Computed values

crystal  symmetry  functional  result
cubic CdMg3S4  No. 215  DFT (r2SCAN)  Frohlich constant for electrons 0.845; conduction-band polaron binding energy 40 meV; electron polaron effective mass 0.30 m_e; hole polaron coupling constant (Froehlich alpha) 2.08; E_bind of the hole polaron 99 meV; m_pol (holes) 2.5 m_e
rhombohedral InBi3O6  No. 148  DFT (r2SCAN)  Frohlich constant for electrons 2.50; conduction-band polaron binding energy 133 meV; effective LO phonon energy ħω_LO 51 meV
orthorhombic ZnHo2BaO5  No. 62  DFT (r2SCAN)  Frohlich constant for electrons 2.56; conduction-band polaron binding energy 159 meV; electron polaron effective mass 1.4 m_e; hole polaron coupling constant (Froehlich alpha) 3.21; E_bind of the hole polaron 200 meV; m_pol (holes) 2.8 m_e
orthorhombic molybdic anhydride  No. 63  DFT (r2SCAN)  Frohlich constant for electrons 1.91; conduction-band polaron binding energy 147 meV; effective LO phonon energy ħω_LO 77 meV
tetragonal RuNiZr2Sb2  No. 122  DFT (r2SCAN)  Frohlich constant for electrons 0.321; conduction-band polaron binding energy 10 meV; electron polaron effective mass 0.78 m_e; hole polaron coupling constant (Froehlich alpha) 0.283; E_bind of the hole polaron 9.0 meV; m_pol (holes) 0.61 m_e
cubic Sr4GeP4  No. 218  r2SCAN+rVV10 and r2SCAN  Frohlich constant for electrons 1.42; conduction-band polaron binding energy 48 meV; electron polaron effective mass 1.4 m_e; hole polaron coupling constant (Froehlich alpha) 1.28; E_bind of the hole polaron 43 meV; m_pol (holes) 1.4 m_e
tetragonal ZnMg15O16  No. 123  DFT (r2SCAN)  Frohlich constant for electrons 1.75; conduction-band polaron binding energy 155 meV; electron polaron effective mass 0.52 m_e; hole polaron coupling constant (Froehlich alpha) 5.67; effective LO phonon energy ħω_LO 87 meV
tetragonal CuYOSe  No. 129  DFT (r2SCAN)  Frohlich constant for electrons 0.979; conduction-band polaron binding energy 36 meV; electron polaron effective mass 0.33 m_e; hole polaron coupling constant (Froehlich alpha) 1.89; E_bind of the hole polaron 70 meV; m_pol (holes) 1.3 m_e
triclinic Tl2GeS3  No. 2  r2SCAN+rVV10 and r2SCAN  Frohlich constant for electrons 1.92; conduction-band polaron binding energy 36 meV; electron polaron effective mass 0.67 m_e; hole polaron coupling constant (Froehlich alpha) 2.28; E_bind of the hole polaron 43 meV; m_pol (holes) 1.1 m_e
orthorhombic SrGe2O5  No. 64  DFT (r2SCAN)  Frohlich constant for electrons 1.99; conduction-band polaron binding energy 112 meV; electron polaron effective mass 0.46 m_e; hole polaron coupling constant (Froehlich alpha) 6.50; effective LO phonon energy ħω_LO 55 meV
Ag2CdSiTe2Se2  Fmm2  r2SCAN+rVV10 and r2SCAN  Frohlich constant for electrons 0.275; conduction-band polaron binding energy 5.5 meV; electron polaron effective mass 0.11 m_e; hole polaron coupling constant (Froehlich alpha) 0.701; E_bind of the hole polaron 14 meV; m_pol (holes) 0.62 m_e
Ba3Zn3(TeO6)(PO4)2  P321  DFT (r2SCAN)  Frohlich constant for electrons 3.24; conduction-band polaron binding energy 145 meV; electron polaron effective mass 1.0 m_e; hole polaron coupling constant (Froehlich alpha) 9.63; effective LO phonon energy ħω_LO 43 meV
rorisite (calcium chlorofluoride)  -  DFT (r2SCAN)  Frohlich constant for electrons 3.59; conduction-band polaron binding energy 163 meV; electron polaron effective mass 1.5 m_e; hole polaron coupling constant (Froehlich alpha) 12.8; effective LO phonon energy ħω_LO 43 meV
orthorhombic Bi2MgCaBa  No. 36  r2SCAN+rVV10 and r2SCAN  Frohlich constant for electrons 0.673; conduction-band polaron binding energy 11 meV; electron polaron effective mass 0.33 m_e; hole polaron coupling constant (Froehlich alpha) 0.553; E_bind of the hole polaron 9.4 meV; m_pol (holes) 0.22 m_e
hexagonal lithium cadmium borate  -  DFT (r2SCAN)  Frohlich constant for electrons 1.87; conduction-band polaron binding energy 128 meV; electron polaron effective mass 0.70 m_e; hole polaron coupling constant (Froehlich alpha) 3.89; E_bind of the hole polaron 271 meV; m_pol (holes) 5.1 m_e
cubic perovskite rubidium calcium trifluoride  -  DFT (r2SCAN)  Frohlich constant for electrons 6.25; hole polaron coupling constant (Froehlich alpha) 20.2; effective LO phonon energy ħω_LO 32 meV
monoclinic GaIn3N4  No. 8  DFT (r2SCAN)  Frohlich constant for electrons 0.151; conduction-band polaron binding energy 11 meV; hole polaron coupling constant (Froehlich alpha) 0.713; E_bind of the hole polaron 53 meV; effective LO phonon energy ħω_LO 73 meV
monoclinic magnesium dimolybdate  No. 14  DFT (r2SCAN)  Frohlich constant for electrons 5.03; conduction-band polaron binding energy 358 meV; effective LO phonon energy ħω_LO 68 meV
Zn5In2S8  I-4m2  DFT (r2SCAN)  Frohlich constant for electrons 0.662; conduction-band polaron binding energy 23 meV; electron polaron effective mass 0.22 m_e; hole polaron coupling constant (Froehlich alpha) 1.47; E_bind of the hole polaron 52 meV; effective LO phonon energy ħω_LO 34 meV
monoclinic Ga2Te2Se  No. 9  r2SCAN+rVV10 and r2SCAN  Frohlich constant for electrons 0.629; conduction-band polaron binding energy 12 meV; hole polaron coupling constant (Froehlich alpha) 0.742; E_bind of the hole polaron 16 meV; effective LO phonon energy ħω_LO 20 meV
cubic Al3GaN4  No. 215  DFT (r2SCAN)  Frohlich constant for electrons 0.771; conduction-band polaron binding energy 82 meV; electron polaron effective mass 0.51 m_e; hole polaron coupling constant (Froehlich alpha) 1.87; E_bind of the hole polaron 203 meV; m_pol (holes) 2.3 m_e
hexagonal ZnMg8N6  No. 193  DFT (r2SCAN)  Frohlich constant for electrons 0.779; conduction-band polaron binding energy 49 meV; electron polaron effective mass 0.22 m_e; effective LO phonon energy ħω_LO 62 meV
Bi4Ge3O12  I-43d  DFT (r2SCAN)  Frohlich constant for electrons 4.99; conduction-band polaron binding energy 288 meV; hole polaron coupling constant (Froehlich alpha) 4.44; E_bind of the hole polaron 254 meV; m_pol (holes) 7.1 m_e; effective LO phonon energy ħω_LO 54 meV
monoclinic Cu2Ba2S3  No. 12  r2SCAN+rVV10 and r2SCAN  Frohlich constant for electrons 1.11; conduction-band polaron binding energy 30 meV; electron polaron effective mass 0.52 m_e; hole polaron coupling constant (Froehlich alpha) 2.03; E_bind of the hole polaron 56 meV; m_pol (holes) 1.9 m_e
triclinic RuSi4P4  No. 1  DFT (r2SCAN)  Frohlich constant for electrons 0.163; conduction-band polaron binding energy 7.1 meV; electron polaron effective mass 0.40 m_e; hole polaron coupling constant (Froehlich alpha) 0.265; E_bind of the hole polaron 12 meV; m_pol (holes) 1.2 m_e
hexagonal digallium trisulfide  -  DFT (r2SCAN)  Frohlich constant for electrons 0.835; conduction-band polaron binding energy 28 meV; electron polaron effective mass 0.33 m_e; hole polaron coupling constant (Froehlich alpha) 2.02; E_bind of the hole polaron 71 meV; m_pol (holes) 2.6 m_e
NaNbO2  P63/mmc  DFT (r2SCAN)  Frohlich constant for electrons 0.691; conduction-band polaron binding energy 42 meV; electron polaron effective mass 1.4 m_e; hole polaron coupling constant (Froehlich alpha) 0.567; E_bind of the hole polaron 35 meV; m_pol (holes) 0.77 m_e
triclinic ScPSe2S2  No. 2  r2SCAN+rVV10 and r2SCAN  Frohlich constant for electrons 0.975; conduction-band polaron binding energy 35 meV; electron polaron effective mass 1.1 m_e; hole polaron coupling constant (Froehlich alpha) 1.10; E_bind of the hole polaron 40 meV; m_pol (holes) 1.4 m_e
trigonal Mg2SrF6  No. 162  DFT (r2SCAN)  Frohlich constant for electrons 4.49; conduction-band polaron binding energy 227 meV; electron polaron effective mass 1.7 m_e; hole polaron coupling constant (Froehlich alpha) 18.8; effective LO phonon energy ħω_LO 47 meV
monoclinic calcium dioxide  No. 15  DFT (r2SCAN)  Frohlich constant for electrons 4.03; conduction-band polaron binding energy 250 meV; hole polaron coupling constant (Froehlich alpha) 3.74; E_bind of the hole polaron 228 meV; m_pol (holes) 4.1 m_e; effective LO phonon energy ħω_LO 58 meV
orthorhombic Sc2SeS2  No. 71  DFT (r2SCAN)  Frohlich constant for electrons 1.05; conduction-band polaron binding energy 46 meV; electron polaron effective mass 0.63 m_e; hole polaron coupling constant (Froehlich alpha) 0.882; E_bind of the hole polaron 39 meV; m_pol (holes) 0.44 m_e
hexagonal Ta2Ba4O9  No. 176  DFT (r2SCAN)  Frohlich constant for electrons 3.83; conduction-band polaron binding energy 201 meV; electron polaron effective mass 2.6 m_e; effective LO phonon energy ħω_LO 50 meV